When Bi7Mo7O30 (R3) (temperature: 300) is calculated with Boltzmann equation in r²SCAN+U, the average phonon linewidth-to-frequency ratio at room temperature from the Boltzmann transport equation with r2SCAN+U is 9.40 %.
When LiFe2Ga2RhO8 (P4_32_12) (temperature: 300, grain: 50) is calculated with Boltzmann equation in r²SCAN+U, the average phonon linewidth-to-frequency ratio at room temperature from the Boltzmann transport equation with r2SCAN+U is 1.42 % and the wave-like tunneling fraction of the lattice thermal conductivity at room temperature from the Boltzmann transport equation with r2SCAN+U is 3.20 %.